DFT results

Ag₂CaO₆Se₂ [C2/m]
functional: r2SCAN meta-GGA
gap slope with pressure: 74.7 meV/GPa
calculated gap slope with log volume: -4.31 eV
calculated least direct gap slope with log volume: -4.81 eV
hydrostatic bulk modulus: 57.7 GPa